Computed values

CoCO3 (space group Cmcm)
functional: r2SCAN+U
per-atom electron population of the occupied Co(3d) states: 7.2
occupied Co 3d band center relative to the valence band maximum: -2.49 eV
per-atom electron population of the occupied C(2p) states: 1.4
occupied C 2p band center relative to the valence band maximum: -6.86 eV
per-atom electron population of the occupied O(2p) states: 4.8
occupied O 2p band center relative to the valence band maximum: -4.03 eV

La5B3O13 (space group P63/m)
functional: r2SCAN
per-atom electron population of the occupied O(2p) states: 4.7
centre of gravity of the occupied O 2p states with respect to the Fermi energy: -1.99 eV

TaCr3Al2C2 (space group P3m1)
functional: r2SCAN
per-atom electron population of the occupied Ta(5d) states: 4.0
centre of gravity of the occupied Ta 5d states with respect to the Fermi energy: -3.46 eV
per-atom electron population of the occupied Cr(3d) states: 5.1
centre of gravity of the occupied Cr 3d states with respect to the Fermi energy: -2.64 eV
per-atom electron population of the occupied Al(3p) states: 2.2
centre of gravity of the occupied Al 3p states with respect to the Fermi energy: -3.68 eV

Cs2Li2PaS4 (space group C2/m)
functional: r2SCAN+rVV10
per-atom electron population of the occupied Cs(5p) states: 5.9
occupied Cs 5p band center relative to the valence band maximum: -9.81 eV
per-atom electron population of the occupied Pa(6d) states: 2.4
per-atom electron population of the occupied Pa(5f) states: 1.8
occupied Pa 5f band center relative to the valence band maximum: -1.22 eV
per-atom electron population of the occupied S(3p) states: 4.9

VMoRh2 (space group Cmmm)
functional: r2SCAN
per-atom electron population of the occupied V(3d) states: 3.8
centre of gravity of the occupied V 3d states with respect to the Fermi energy: -1.79 eV
per-atom electron population of the occupied Mo(4d) states: 5.2
centre of gravity of the occupied Mo 4d states with respect to the Fermi energy: -2.76 eV
per-atom electron population of the occupied Rh(4d) states: 8.2
centre of gravity of the occupied Rh 4d states with respect to the Fermi energy: -3.16 eV

Zr6PtBi (space group Pm-3)
functional: r2SCAN
per-atom electron population of the occupied Zr(4d) states: 3.2
centre of gravity of the occupied Zr 4d states with respect to the Fermi energy: -1.46 eV
per-atom electron population of the occupied Pt(5d) states: 8.8
centre of gravity of the occupied Pt 5d states with respect to the Fermi energy: -3.46 eV
per-atom electron population of the occupied Bi(6s) states: 1.5
centre of gravity of the occupied Bi 6s states with respect to the Fermi energy: -11.97 eV

Cm4VO4Se4 (space group C2/m)
functional: r2SCAN
per-atom electron population of the occupied O(2p) states: 4.8
occupied O 2p band center relative to the valence band maximum: -4.03 eV
per-atom electron population of the occupied Se(4p) states: 4.6
occupied Se 4p band center relative to the valence band maximum: -1.76 eV

KYMgBr6 (space group P-31c)
functional: r2SCAN+rVV10
per-atom electron population of the occupied K(3p) states: 6.0
occupied K 3p band center relative to the valence band maximum: -11.57 eV
per-atom electron population of the occupied Y(4d) states: 1.6
per-atom electron population of the occupied Br(4p) states: 5.6
occupied Br 4p band center relative to the valence band maximum: -1.10 eV

ordered Na2.5Li0.5NiCO7P (space group Pm)
functional: r2SCAN+U
per-atom electron population of the occupied O(2p) states: 5.0
occupied O 2p band center relative to the valence band maximum: -3.06 eV

C6H6AgBF4N4 (space group Pc)
functional: r2SCAN+rVV10
per-atom electron population of the occupied N(2p) states: 3.4
occupied N 2p band center relative to the valence band maximum: -6.08 eV
per-atom electron population of the occupied H(1s) states: 0.6
occupied H 1s band center relative to the valence band maximum: -7.85 eV
per-atom electron population of the occupied F(2p) states: 5.6
occupied F 2p band center relative to the valence band maximum: -5.23 eV

PdBe12 (space group I4/mmm)
functional: r2SCAN
per-atom electron population of the occupied Pd(4d) states: 9.0
centre of gravity of the occupied Pd 4d states with respect to the Fermi energy: -4.65 eV

ScCr6GaGe5 (space group Pm)
functional: r2SCAN
per-atom electron population of the occupied Sc(3d) states: 1.9
centre of gravity of the occupied Sc 3d states with respect to the Fermi energy: -2.26 eV
per-atom electron population of the occupied Cr(3d) states: 5.1
centre of gravity of the occupied Cr 3d states with respect to the Fermi energy: -2.28 eV
per-atom electron population of the occupied Ga(4s) states: 1.2
centre of gravity of the occupied Ga 4s states with respect to the Fermi energy: -6.40 eV

ZnNi3B4O10 (space group P1)
functional: r2SCAN+U
per-atom electron population of the occupied Zn(3d) states: 10
occupied Zn 3d band center relative to the valence band maximum: -4.05 eV
per-atom electron population of the occupied Ni(3d) states: 8.2
occupied Ni 3d band center relative to the valence band maximum: -2.44 eV
per-atom electron population of the occupied B(2p) states: 1.1
occupied B 2p band center relative to the valence band maximum: -5.36 eV

La8RuGe2 (space group C2/m)
functional: r2SCAN
per-atom electron population of the occupied La(5d) states: 2.2
centre of gravity of the occupied La 5d states with respect to the Fermi energy: -1.36 eV
per-atom electron population of the occupied La(4f) states: 0.1
centre of gravity of the occupied La 4f states with respect to the Fermi energy: -1.16 eV
per-atom electron population of the occupied Ru(4d) states: 7.4
centre of gravity of the occupied Ru 4d states with respect to the Fermi energy: -2.07 eV

Ba3YTi2O8 (space group P-1)
functional: r2SCAN+U
per-atom electron population of the occupied O(2p) states: 5.0
occupied O 2p band center relative to the valence band maximum: -4.55 eV

Ca2AlVO6 (space group P21/c)
functional: r2SCAN
per-atom electron population of the occupied Al(3p) states: 0.6
occupied Al 3p band center relative to the valence band maximum: -4.07 eV
per-atom electron population of the occupied V(3d) states: 2.9
occupied V 3d band center relative to the valence band maximum: -3.81 eV
per-atom electron population of the occupied O(2p) states: 5.1
occupied O 2p band center relative to the valence band maximum: -2.32 eV

InUCl4 (space group C2/c)
functional: r2SCAN+U
per-atom electron population of the occupied In(5s) states: 1.9
occupied In 5s band center relative to the valence band maximum: -3.28 eV
per-atom electron population of the occupied In(5p) states: 0.7
per-atom electron population of the occupied U(6d) states: 1.6
per-atom electron population of the occupied U(5f) states: 3.2
occupied U 5f band center relative to the valence band maximum: -0.20 eV

CaCd2NpO6 (space group R3)
functional: r2SCAN+U
per-atom electron population of the occupied Cd(4d) states: 9.9
occupied Cd 4d band center relative to the valence band maximum: -6.41 eV
per-atom electron population of the occupied Np(6d) states: 1.7
occupied Np 6d band center relative to the valence band maximum: -3.15 eV
per-atom electron population of the occupied Np(5f) states: 3.5
occupied Np 5f band center relative to the valence band maximum: -1.19 eV

AuIn6Ge2 (space group P-62m)
functional: r2SCAN
per-atom electron population of the occupied Au(5d) states: 9.5
centre of gravity of the occupied Au 5d states with respect to the Fermi energy: -5.29 eV
per-atom electron population of the occupied In(5s) states: 1.3
centre of gravity of the occupied In 5s states with respect to the Fermi energy: -4.65 eV
per-atom electron population of the occupied In(5p) states: 1.7
centre of gravity of the occupied In 5p states with respect to the Fermi energy: -4.13 eV

Y2Nb4Al3N3 (space group C2/c)
functional: r2SCAN
per-atom electron population of the occupied N(2p) states: 4.0
centre of gravity of the occupied N 2p states with respect to the Fermi energy: -5.57 eV

LiPbPuO5 (space group C2/c)
functional: r2SCAN+U
per-atom electron population of the occupied Pu(5f) states: 4.7
occupied Pu 5f band center relative to the valence band maximum: -1.88 eV
per-atom electron population of the occupied O(2p) states: 4.6
occupied O 2p band center relative to the valence band maximum: -2.19 eV

C6H22CuN4O8 (space group P-1)
functional: r2SCAN+rVV10
per-atom electron population of the occupied C(2p) states: 2.4
occupied C 2p band center relative to the valence band maximum: -6.42 eV
per-atom electron population of the occupied O(2p) states: 4.9
occupied O 2p band center relative to the valence band maximum: -4.33 eV

Zr5CSb3 (space group P63/mcm)
functional: r2SCAN
per-atom electron population of the occupied Zr(4d) states: 3.2
centre of gravity of the occupied Zr 4d states with respect to the Fermi energy: -2.63 eV
per-atom electron population of the occupied C(2p) states: 3.3
centre of gravity of the occupied C 2p states with respect to the Fermi energy: -3.42 eV
per-atom electron population of the occupied Sb(5s) states: 1.5
centre of gravity of the occupied Sb 5s states with respect to the Fermi energy: -10.63 eV

C10H12Cl2CuO6 (space group C2/c)
functional: r2SCAN+rVV10
per-atom electron population of the occupied Cu(3d) states: 9.2
occupied Cu 3d band center relative to the valence band maximum: -2.50 eV
per-atom electron population of the occupied H(1s) states: 0.6
occupied H 1s band center relative to the valence band maximum: -5.30 eV
per-atom electron population of the occupied C(2p) states: 2.5
occupied C 2p band center relative to the valence band maximum: -5.58 eV